According to GGA-PBE, Er2Fe2RhSn5 in Ibam has a unit-cell volume (40 atoms) of 833.6 Å³.

According to GGA-PBEsol, VRe in Pm-3m has a unit-cell volume (Z = 1) of 27.12 Å³.

At the r²SCAN+rVV10 level, LiIn₂PuBr₆ in R-3 shows a unit-cell volume (hexagonal axes) of 952.8 Å³ and a number of atoms in the cell of 30.

At the PET-OMat-S (machine-learned potential) level, ScFeGa₅ in P4/mmm shows a unit-cell volume (Z = 1) of 114.7 Å³ and a volume per atom of 16.38 Å³.